First-principles data

Al4PAs2Sb (space group I-42m), [100] axis strained uniaxially by +2%
functional: PBEsol
strain energy: 2.050 meV atom⁻¹
σ (uniaxial, tension positive): 1.439 GPa

rhombohedral germanium telluride, strained +3.6% in shear between [11-20] and [1-100]
functional: PBEsol
strain energy: 4.532 meV atom⁻¹
τ_shear: 1.533 GPa

GeSiO4 (space group Cmmm), +4.5% shear strain between [001] and [100]
functional: r2SCAN
strain energy: 12.58 meV atom⁻¹
τ_shear: 10.46 GPa

PdNi2B (space group Cmcm), +1% (001) biaxial strain, out-of-plane dimension fixed
functional: MACE-MPA-0 (machine-learned potential)
strain energy: 2.957 meV atom⁻¹
mean biaxial stress (tension positive): 4.346 GPa

cadmium germanium phosphide chalcopyrite, [001] axis strained uniaxially by -1%
functional: optB88-vdW
strain energy: 0.371 meV atom⁻¹
σ (uniaxial, tension positive): -0.498 GPa

nevskite (bismuth monoselenide) (space group P-3m1), uniaxially strained by +1.5% along [1-100], zero transverse strain
functional: r2SCAN+D3(BJ)
strain energy: 1.476 meV atom⁻¹
σ (uniaxial, tension positive): 1.129 GPa

bct silicon (space group I4/mmm), uniaxially strained by +1.5% along [001], zero transverse strain
functional: SCC-DFTB (tight binding)
strain energy: 2.686 meV atom⁻¹
σ (uniaxial, tension positive): 2.623 GPa

BaSrAgBi (space group F-43m), +2% (111) biaxial strain, out-of-plane dimension fixed
functional: AM05
strain energy: 6.105 meV atom⁻¹
mean biaxial stress (tension positive): 1.395 GPa

Rb2In2PbSn (space group P4mm), strained +3.6% in shear between [001] and [110]
functional: HISS
strain energy: 0.865 meV atom⁻¹
τ_shear: 0.233 GPa

RhN2 (space group Pnnm), +0.8% uniaxial strain along [010]
functional: PET-OMat-S (machine-learned potential)
strain energy: 1.088 meV atom⁻¹
σ (uniaxial, tension positive): 4.488 GPa

wurtzite-kesterite Ag2ZnSiS4, [001] axis strained uniaxially by +1.5%
functional: MACE-MPA-0 (machine-learned potential)
strain energy: 0.709 meV atom⁻¹
σ (uniaxial, tension positive): 0.719 GPa

In2SnS (space group I-42d), +1.5% biaxial strain in the (001) plane
functional: HSE06
strain energy: 2.815 meV atom⁻¹
mean biaxial stress (tension positive): 0.899 GPa

In2Ga2PSb3 (space group P3m1), -2.4% biaxial strain in the (0001) plane, other dimensions held
functional: HSE06
strain energy: 13.46 meV atom⁻¹
mean biaxial stress (tension positive): -3.246 GPa

digallium pentatelluride (Ga2Te5) (space group I4/m), [001] axis strained uniaxially by -1.2%
functional: PBEsol
strain energy: 0.850 meV atom⁻¹
σ (uniaxial, tension positive): -0.755 GPa

Pb4Ge3Sn (space group Cmm2), +2% biaxial strain in the (100) plane
functional: PET-OMat-S (machine-learned potential)
remark: doubtful: it relaxed to a cell whose proportions differ from the given one's by over 8%
strain energy: 4.471 meV atom⁻¹
mean biaxial stress (tension positive): 1.003 GPa

zinc-blende mercury telluride, -3% (001) biaxial strain
functional: r2SCAN+SOC
strain energy: 7.937 meV atom⁻¹
mean biaxial stress (tension positive): -1.230 GPa

MgHg3Se4 (space group Pc), +1% uniaxial strain along [001]
functional: BEEF-vdW
strain energy: 0.307 meV atom⁻¹
σ (uniaxial, tension positive): 0.336 GPa